Calculated properties

* indium molybdenum oxide In₂MoO₆ [P4₂/mnm]: r2SCAN+rVV10 cell volume (18 atoms) 219.6 Å³
* NaCaTaSeS₃ [Pnma]: r2SCAN+rVV10 cell volume 746.5 Å³, number of formula units Z 4